First-principles data

When RbV2NS2 (P4/mmm) is calculated with r2SCAN+rVV10, the highest magnetic moment on any atom is 1.22 μB, the magnetisation μ$_{0M}$ is 0.00 T, the magnitude of the spin polarization at the Fermi level is 0.0 % and the E(lowest non-FM order) − E(FM) is -25.4 meV per magnetic atom. When Cu$_{3}$FeO$_{4}$ (P2$_{1}$/m) is calculated with DFT-r2SCAN, the highest magnetic moment on any atom is 3.77 μB, the magnetisation μ$_{0M}$ is 0.00 T and the E(lowest non-FM order) − E(FM) is -28 meV per magnetic atom. We ran r2SCAN+U on BeNi2F9 (P1) (remark: the magnetic order is undecided) and found that its highest magnetic moment on any atom is 1.00 μB, its magnetisation μ$_{0M}$ is 0.09 T and its E(lowest non-FM order) − E(FM) is 1 meV per magnetic atom. We ran r2SCAN+U on Cu2Ni2CoO5 (C2/m) and found that its highest magnetic moment on any atom is 2.54 μB, its magnetisation μ$_{0M}$ is 0.00 T and its E(lowest non-FM order) − E(FM) is -65 meV per magnetic atom. We ran DFT-r2SCAN on CsMnAu4 (P-6m2) and found that its highest magnetic moment on any atom is 4.18 μB, its magnetisation μ$_{0M}$ is 0.35 T, its magnitude of the spin polarization at the Fermi level is 14 % and its E(lowest non-FM order) − E(FM) is 58 meV per magnetic atom. We ran r2SCAN+U on vanadium(IV) oxybromide (Imm2) (remark: the magnetic order is undecided) and found that its highest magnetic moment on any atom is 0.76 μB, its magnetisation μ$_{0M}$ is 0.13 T and its E(lowest non-FM order) − E(FM) is 0.0 meV per magnetic atom. When Sc$_{4}$FeCoSi$_{4}$ (Cm) is calculated with DFT-r2SCAN, the highest magnetic moment on any atom is 1.86 μB, the magnetisation μ$_{0M}$ is 0.00 T, the magnitude of the spin polarization at the Fermi level is 0.0 % and the E(lowest non-FM order) − E(FM) is -13.8 meV per magnetic atom. We ran DFT-r2SCAN on AgNbF$_{7}$ (P1) (remark: the magnetic order is undecided) and found that its highest magnetic moment on any atom is 0.60 μB, its magnetisation μ$_{0M}$ is 0.09 T and its E(lowest non-FM order) − E(FM) is -0.2 meV per magnetic atom. We ran r2SCAN+U on Cr3O4 (I41/amd) and found that its highest magnetic moment on any atom is 3.02 μB, its magnetisation μ$_{0M}$ is 0.00 T and its E(lowest non-FM order) − E(FM) is -25 meV per magnetic atom. When LiCo$_{3}$S$_{4}$ (I$\bar{4}$2m) is calculated with DFT-r2SCAN, the highest magnetic moment on any atom is 2.24 μB, the magnetisation μ$_{0M}$ is 0.16 T, the magnitude of the spin polarization at the Fermi level is 95 % and the E(lowest non-FM order) − E(FM) is -148.2 meV per magnetic atom. When CaMn$_{2}$PdO$_{6}$ (Cmmm) is calculated with r2SCAN+U, the highest magnetic moment on any atom is 2.73 μB, the magnetisation μ$_{0M}$ is 0.00 T and the E(lowest non-FM order) − E(FM) is -1.3 meV per magnetic atom. When Na$_{4}$Ca$_{5}$Mn$_{2}$Te$_{9}$ (C2/m) is calculated with DFT-r2SCAN, the highest magnetic moment on any atom is 4.19 μB, the magnetisation μ$_{0M}$ is 0.00 T and the E(lowest non-FM order) − E(FM) is -199.7 meV per magnetic atom.